formula, symmetry, functional, remark, result
GeSc2Te4, #66, RPBE, -, unit-cell volume (Z = 4) 866.8 Å³
Ru4Zn3Sn, #139, LDA, -, unit-cell volume 218.0 Å³; number of formula units Z 2
CdHg2SeTe2, #36, Stillinger-Weber (force field), -, unit-cell volume 760.7 Å³; number of atoms in the cell 24; volume per atom 31.70 Å³
Mg5Sc3, #65, r2SCAN, -, unit-cell volume (Z = 2) 368.4 Å³
CuSn2GeO4, Cm, rev-vdW-DF2, -, unit-cell volume (Z = 2) 239.3 Å³; volume per atom 14.96 Å³
NiCu2Al3, #123, PBE, doubtful: it relaxed to a cell whose proportions differ from the given one's by over 8%, unit-cell volume 77.46 Å³; number of formula units Z 1
Janus SnSSe, -, PBE+D3(BJ), -, unit-cell volume (3 atoms) 72.14 Å³
HfTi2Ru3, #164, r2SCAN, -, unit-cell volume (6 atoms) 91.62 Å³
Al6GaSb3As4, #160, rVV10, -, "unit-cell volume (hexagonal axes, Z = 3) 1120 Å³; volume per atom 26.68 Å³"
coloradoite (HgTe), -, PET-OMAD-S (machine-learned potential), -, unit-cell volume 277.3 Å³; number of atoms in the cell 8
rhombohedral CsGeBr3, -, PBEsol, -, "unit-cell volume (hexagonal axes, Z = 3) 506.2 Å³"
MgZnLa2Sn2, #71, r²SCAN+SOC, -, unit-cell volume 331.7 Å³; number of formula units Z 2; volume per atom 27.65 Å³
Co2HfSi2, #139, PBEsol, -, unit-cell volume 129.6 Å³; number of formula units Z 2
WMoS2Te2, P3m1, rVV10, -, unit-cell volume 133.0 Å³; number of formula units Z 1
Cd2ZnSeS2, Cmc21, PET-MAD-S 1.6 (machine-learned potential), -, unit-cell volume (Z = 4) 583.9 Å³; volume per atom 24.33 Å³
Mo2SeS3, #187, r²SCAN+rVV10, -, unit-cell volume 224.2 Å³; number of atoms in the cell 12; volume per atom 18.68 Å³
Lu2O2S, #62, r2SCAN, -, unit-cell volume (20 atoms) 307.2 Å³; volume per atom 15.36 Å³
ZnCd3STe3, P3m1, PBEsol, -, unit-cell volume 242.2 Å³; number of formula units Z 1
Sn2Ge5C, #156, MACE-MPA-0 (machine-learned potential), -, unit-cell volume (8 atoms) 186.7 Å³
SnSe, #40, r2SCAN, -, unit-cell volume 226.8 Å³; number of formula units Z 4
Fe9Ge, #12, MACE-MPA-0 (machine-learned potential), -, unit-cell volume 239.6 Å³; number of atoms in the cell 20
Ti8CoSb2, #12, r2SCAN, -, unit-cell volume 373.6 Å³; number of atoms in the cell 22
Cd2LaPt, Cmcm, r²SCAN+SOC, -, unit-cell volume 372.6 Å³; number of atoms in the cell 16
Ti2NbSi, Cmcm, r2SCAN, -, unit-cell volume (16 atoms) 261.0 Å³; volume per atom 16.31 Å³
Hf2Te3, #11, r²SCAN+rVV10, -, unit-cell volume (10 atoms) 278.2 Å³
ZrSn3Se8, #166, PET-OMAD-S (machine-learned potential), -, "unit-cell volume (hexagonal axes, 36 atoms) 936.0 Å³; volume per atom 26.00 Å³"
HfZrGe2O8, I-4, PET-MAD-S 1.6 (machine-learned potential), -, unit-cell volume (24 atoms) 249.3 Å³
LuYGa2O6, #123, SevenNet-0 (machine-learned potential), -, unit-cell volume 111.6 Å³; number of atoms in the cell 10
InB4N3P2, #44, PET-MAD-S 1.6 (machine-learned potential), -, unit-cell volume 204.0 Å³; number of atoms in the cell 20
HfTiO4, #115, PET-OMat-S (machine-learned potential), -, unit-cell volume 64.28 Å³; number of atoms in the cell 6
SrAu2Al3, P6/mmm, PBE, -, unit-cell volume 122.3 Å³; number of atoms in the cell 6
Y4Pb3Si5, #5, PBEsol, -, unit-cell volume 563.8 Å³; number of atoms in the cell 24